crystal  space group  system  observed  functional  remark  result
Pb2Cd3O7  Cmc21  -  -  self-consistent phonons (a learned potential corrected by r²SCAN, on DFT's structure as the potential relaxed it when warm)  -  minimum T with no imaginary phonon modes (SCPH + r²SCAN-corrected MLIP) 380 K; anharmonicity measure σ^A at 600 K without zero-point motion (SCPH, r2SCAN-corrected potential) 0.37; static-limit frequency of the lowest-lying mode that doubles the unit cell, from SCPH at 600 K with a machine-learned potential corrected to the r2SCAN level 31 1/cm; lowest static optical phonon frequency at Γ (SCPH, r²SCAN-corrected potential, 600 K) 39 1/cm; lowest static phonon frequency in the supercell at 600 K (SCPH, r2SCAN-corrected potential) 31 1/cm; vibrational entropy at 600 K from SCPH with an r2SCAN-corrected machine-learning potential 505 J/(mol K)
In₃Ga₂Sn₃  No. 71  -  -  r²SCAN  -  formation energy relative to the convex hull 131 meV/atom; cohesive energy per atom 2.70 eV atom⁻¹; electronic density of states at the Fermi level N(E_F) 0.47 per eV per atom; Sommerfeld parameter γ from the bare DOS at E_F 8.96 mJ/(mol K²); calculated density 7.07 g/cm³; ΔE_f with SOC 0.134 eV atom⁻¹
Pu₃IBr₇  No. 8  -  -  r²SCAN+rVV10  -  formation energy relative to the convex hull 60 meV/atom; cohesive energy per atom 3.90 eV atom⁻¹; electronic density of states at the Fermi level N(E_F) 0.85 per eV per atom; Sommerfeld parameter γ from the bare DOS at E_F 21.9 mJ/(mol K²); calculated density 5.63 g/cm³; ΔE_f with SOC -1.765 eV atom⁻¹
Ca₂ZnSbAs  No. 11  -  -  r²SCAN+rVV10  -  50 K vibrational entropy 26.5 J/(mol K); 100 K vibrational entropy 74.0 J/(mol K); 200 K vibrational entropy 145.0 J/(mol K); 298 K vibrational entropy 191.5 J/(mol K); 600 K vibrational entropy 276.5 J/(mol K); 1000 K vibrational entropy 339.5 J/(mol K)
Ru2Rh  Cmcm  -  -  r²SCAN  -  formation energy relative to the convex hull 7 meV/atom; cohesive energy per atom 6.01 eV atom⁻¹; electronic density of states at the Fermi level N(E_F) 0.83 per eV per atom; Sommerfeld parameter γ from the bare DOS at E_F 5.85 mJ/(mol K²); calculated density 12.45 g/cm³
MgZr3Co2  P4/mmm  (101) surface, 8.8 Å film  -  PBEsol+DMFT  -  Sommerfeld coefficient 22.362 mJ/(mol K²)
ordered Hf₁.₅Zr₀.₅Ge  No. 42  -  -  r²SCAN  -  formation energy relative to the convex hull 3 meV/atom; cohesive energy per atom 6.16 eV atom⁻¹; electronic density of states at the Fermi level N(E_F) 0.42 per eV per atom; Sommerfeld parameter γ from the bare DOS at E_F 2.94 mJ/(mol K²); calculated density 11.01 g/cm³; ΔE_f with SOC -0.738 eV atom⁻¹
La₃ScO  No. 221  -  -  r²SCAN  -  lowest q = 0 optical phonon frequency ν_opt (minus sign if imaginary) 85.77 1/cm; isotropically averaged linear thermal expansion coefficient (TEC) at 300 K 10.48 ×10⁻⁶ K⁻¹; average Grüneisen parameter at 300 K 1.215; isobaric heat capacity C_p at T = 300 K 123.25 J/(mol K); third-law entropy at 298.15 K 200.60 J/(mol K)
Mg6PdZn  I4/mmm  -  -  r²SCAN  -  formation energy relative to the convex hull 36 meV/atom; cohesive energy per atom 2.19 eV atom⁻¹; electronic density of states at the Fermi level N(E_F) 0.31 per eV per atom; Sommerfeld parameter γ from the bare DOS at E_F 5.84 mJ/(mol K²); calculated density 3.42 g/cm³
amorphous 89Ta₂O₅·11La₂O₃  -  -  -  r²SCAN+rVV10  a learned potential made the glass  vibrational contribution to the entropy at 300 K 2.53 k_B per atom; E_ZPE 70.2 meV/atom
PuPt3  Pm-3m  -  formation enthalpy -219 kJ/mol (298 K, Knudsen effusion mass spectrometry)  r²SCAN  -  formation energy relative to the convex hull 0.0 meV/atom; cohesive energy per atom 5.94 eV atom⁻¹; Sommerfeld parameter γ from the bare DOS at E_F 10.44 mJ/(mol K²); calculated density 19.43 g/cm³; ΔE_f with SOC -0.840 eV atom⁻¹
CsBF₄ (caesium tetrafluoroborate)  No. 62  -  -  r²SCAN+rVV10, harmonic  -  ratio of the frequencies just above and just below the lowest phonon gap in r2SCAN (1 for a gapless spectrum) 2.24; ZPVE (r²SCAN) 71.9 meV/atom; vibrational entropy S_vib at 298 K (r2SCAN) 172.2 J/(mol K)
CsCe₂S₄  No. 62  -  -  r²SCAN+rVV10  -  formation energy relative to the convex hull 16 meV/atom; cohesive energy per atom 5.21 eV atom⁻¹; electronic density of states at the Fermi level N(E_F) 1.60 per eV per atom; Sommerfeld parameter γ from the bare DOS at E_F 26.32 mJ/(mol K²); calculated density 4.45 g/cm³
SmPtAs  No. 194  -  -  r²SCAN  4f levels left out  formation energy relative to the convex hull 0.0 meV/atom; electronic density of states at the Fermi level N(E_F) 0.26 per eV per atom; Sommerfeld parameter γ from the bare DOS at E_F 1.80 mJ/(mol K²); calculated density 11.09 g/cm³; ΔE_f with SOC -1.386 eV atom⁻¹
LuCoIrGe₂  No. 119  -  -  PBEsol+DMFT  -  Sommerfeld coefficient 6.050 mJ/(mol K²)
Ag₂NiPdO₄  No. 10  -  -  r²SCAN+U  -  50 K vibrational entropy 17.6 J/(mol K); 100 K vibrational entropy 53.6 J/(mol K); 200 K vibrational entropy 120.8 J/(mol K); 298 K vibrational entropy 178.4 J/(mol K); 600 K vibrational entropy 300.0 J/(mol K); 1000 K vibrational entropy 397.6 J/(mol K)